r²SCAN predicts that Sr₂CoPd₃Al₄ (space group P4̄m2) (remark: another spin order may be lower) has a net magnetic moment of 1.36 μB/formula unit.
PBEsol gives Ta₂V₃Al (space group P6₃/mmc) a total spin moment of 0.00 μB/formula unit.
PBE gives CsAlTe₂ (space group C2/c) a net magnetic moment of 0.00 μB per formula unit.
r²SCAN+rVV10 predicts that Tl₃Ga₅O₁₂ (space group Cm) has a net magnetic moment of 0.00 μB/formula unit.